When Cl substituting for B in YB6 [Pm-3m] (1 in 24) is calculated with PBEsol, the mean distance from the doped site to its 5 nearest neighbours is 2.363 Å and the change in volume per atom is 6.483 %.